First-principles data

tetragonal MgFeNi₂C (P4/mmm) was studied in MS-PBEl (remark: other calculations of this phase find no net moment), where its magnetic moment equals 1.77 μB per formula unit.
Within r2SCAN meta-GGA, orthorhombic Rb₃TlNb₄N₈ (P2₁2₁2₁) is found to have a magnetic moment of 0.00 μB per formula unit.
Within r2SCAN meta-GGA, trigonal BeB₁₆N₁₆ (P3m1) is found to have a magnetic moment of 0.00 μB per formula unit.
Within r2SCAN+rVV10, Sr2IrH5 (I4mm) is found to have a magnetic moment of 0.00 μB per formula unit.
rhombohedral Li₄NbNi₃O₈ (R3̄m) was studied in r2SCAN meta-GGA, where its magnetic moment equals 4.99 μB per formula unit.
Within OFR2, cubic Rh₂NiAl (Fm3̄m) is found to have a magnetic moment of 2.0 μB per formula unit.
Hf4S5 (Pm) was studied in r2SCAN+rVV10, where its magnetic moment equals 0.00 μB per formula unit.
cubic Ni₂₁Sn₂B₆ (Fm3̄m) was studied in r2SCAN meta-GGA, where its magnetic moment equals 1.45 μB per formula unit.
Within DFT (PBEsol), FeCo2Pd (Pmm2) (remark: another spin order may be lower) is found to have a magnetic moment of 6.31 μB per formula unit.
Within DFT (PBEsol), orthorhombic MnNi₅ (Cmmm) is found to have a magnetic moment of 5.94 μB per formula unit.
CoNiCu4 (P2/m) was studied in PBEsol+SOC (remark: another spin order may be lower), where its magnetic moment equals 1.81 μB per formula unit.
PbAuI3 (C2/m) was studied in r2SCAN meta-GGA, where its magnetic moment equals 0.00 μB per formula unit.
Within DFT (PBE), rhombohedral Nb₂FePt₃ (R3̄m) (remark: not the ground state) is found to have a magnetic moment of 3.10 μB per formula unit.
Within r2SCAN meta-GGA, orthorhombic Sm₆Fe₂Ga (Immm) (remark: 4f moments left out) is found to have a magnetic moment of 0.00 μB per formula unit.
Within r2SCAN meta-GGA, rhombohedral TiTaN₂ (R3̄m) is found to have a magnetic moment of 0.00 μB per formula unit.
Within r2SCAN+U, triclinic Ba₄Pu₃MoO₁₂ (P1̄) is found to have a magnetic moment of 0.00 μB per formula unit.
tetragonal ErRu₂Si₂ (I4/mmm) was studied in DFT (PBEsol) (remark: other calculations of this phase find no net moment), where its magnetic moment equals 2.69 μB per formula unit.
monoclinic Sr₃OTe₂ (C2/c) was studied in r2SCAN meta-GGA, where its magnetic moment equals 0.00 μB per formula unit.
RePt (P4/mmm) was studied in r2SCAN meta-GGA, where its magnetic moment equals 0.00 μB per formula unit.
monoclinic KRhNpSe₃ (P2₁/m) was studied in r2SCAN+rVV10, where its magnetic moment equals 0.00 μB per formula unit.
rhombohedral CaZn(CO₃)₂ (R3̄) was studied in r2SCAN+rVV10, where its magnetic moment equals 0.00 μB per formula unit.
trigonal NiCo₂Ta₃Te₆ (P31m) was studied in r2SCAN+rVV10 (remark: the magnetic order is undecided), where its magnetic moment equals 0.00 μB per formula unit.
Within r2SCAN+U, SrFe2TeF4 (C2) is found to have a magnetic moment of 0.00 μB per formula unit.
Within r2SCAN+U, monoclinic RbPb₂NpCl₈ (P2/m) is found to have a magnetic moment of 4.00 μB per formula unit.